First-principles data

orthorhombic GaN (Pbca) by HSE06 -> computed minimum direct band gap 3.19 eV, computed energy gap including spin-orbit interaction 3.18 eV [expt.: GaN (2H, P63mc): band gap = 3.4 eV; GaN (P63mc): band gap = 3.42 eV (direct)]
tetragonal CaCuF<sub>4</sub> (I4/mcm) by HSE06 -> computed minimum direct band gap 5.69 eV
triclinic C<sub>11</sub>H<sub>24</sub>BrNO<sub>2</sub> (P-1) by HSE06 -> computed minimum direct band gap 5.82 eV, computed energy gap including spin-orbit interaction 5.71 eV
C10H16N6O6 (P21/c) by HSE06 -> computed minimum direct band gap 5.37 eV, computed energy gap including spin-orbit interaction 5.34 eV
monoclinic AgScV<sub>2</sub>O<sub>7</sub> (P2<sub>1</sub>/c) by HSE06 -> computed minimum direct band gap 4.43 eV, ρ 3.63 g/cm^3, energy relative to the most stable decomposition products 35 meV per atom
monoclinic Mg<sub>2</sub>Si<sub>2</sub>AsP<sub>3</sub> (C2) by HSE06 -> computed minimum direct band gap 1.93 eV, computed energy gap including spin-orbit interaction 1.92 eV
monoclinic C<sub>14</sub>H<sub>12</sub>N<sub>6</sub>O<sub>6</sub>Zn (P2<sub>1</sub>/c) by HSE06 -> computed minimum direct band gap 3.25 eV, computed energy gap including spin-orbit interaction 3.23 eV
NaCu(SO4)2 (C2/m) by HSE06 -> computed minimum direct band gap 1.78 eV
rhombohedral K<sub>3</sub>Y<sub>3</sub>TiSe<sub>8</sub> (R-3m) by HSE06 -> computed minimum direct band gap 1.78 eV, computed energy gap including spin-orbit interaction 1.63 eV, computed E<sub>g</sub>^dir (with SOC) 1.63 eV
monoclinic C<sub>16</sub>H<sub>10</sub>CoN<sub>12</sub> (C2/m) by HSE06 -> computed minimum direct band gap 3.92 eV
BiAsO3 (P21/c) by HSE06 -> computed minimum direct band gap 4.23 eV, ρ 6.76 g/cm^3, energy relative to the most stable decomposition products -34 meV per atom
Mn<sub>2</sub>SiS<sub>4</sub> olivine by r2SCAN -> computed minimum direct band gap 1.43 eV